DFT results

compound	space group	case	functional	remark	result
alpha-quartz SiO₂	-	C substitutional on O complexed with an interstitial Na atom (C_{O}–Naᵢ)	DFT (r2SCAN)	C_O–Na_i(+2) may not be converged; C_O–Na_i(+1) is lower with its parts further apart	(+2/+1) level relative to the valence band maximum 0.50 eV
Sr₂Zn₂As₃	C2/m, monoclinic	Te substitutional on As (TeAs), site 4i at 0.35 0 0.71	DD-RSH-CAM	-	(+1/0) level relative to the valence band maximum 0.67 eV; (+1/0) level's depth below the conduction band minimum 0.01 eV
monoclinic HfO2	P21/c	C on O's site next to interstitial Cu	DFT (r2SCAN)	a level of C_O–Cu_i may be missing	(0/-1) level relative to the valence band maximum 2.22 eV
BiCuOSe	P4/nmm, tetragonal	Ni substitutional on Cu (NiCu)	r2SCAN with HSE06 band edges	-	(+1/0) level relative to the valence band maximum 0.88 eV; (+1/0) level's depth below the conduction band minimum 0.25 eV; (0/-1) level relative to the valence band maximum 1.08 eV; (0/-1) level's depth below the conduction band minimum 0.05 eV
Cu₂SiSeS₂	Imm2, orthorhombic	N substitutional on Se (NSe)	r2SCAN with HSE06 band edges	-	(0/-1) level relative to the valence band maximum 0.06 eV; (0/-1) level's depth below the conduction band minimum 1.21 eV
Ag2PO3F	C2/c	N on O's site, site 8f at 0.18 0.34 0.32	hybrid DFT (HSE06)	-	(0/-1) level relative to the valence band maximum 1.37 eV; (0/-1) level's depth below the conduction band minimum 1.31 eV
CaBi₂O₄	C2/c, monoclinic	vacancy on the O sublattice (VO), site 8f at 0.1 0.06 0.28	hybrid DFT (HSE06)	further charges may be stable	(+2/+1) level relative to the valence band maximum 2.48 eV; (+2/+1) level's depth below the conduction band minimum 1.19 eV; (+1/0) level relative to the valence band maximum 2.50 eV; (+1/0) level's depth below the conduction band minimum 1.16 eV
alpha-quartz GeO₂	P3₁21, trigonal	Si substitutional on Ge complexed with a vacancy on the O sublattice (SiGe–VO)	hybrid DFT (HSE06)	Si_Ge–v_O(+2) may not be converged	(+2/0) level relative to the valence band maximum 2.96 eV; (+2/0) level's depth below the conduction band minimum 2.51 eV